Simulation summary

formula, space group, method, unit-cell volume [Å³], number of atoms in the cell, volume per atom [Å³]
Mg2Cu, P-3m1, PET-OMat-S (machine-learned potential), 111.0, 6, 18.50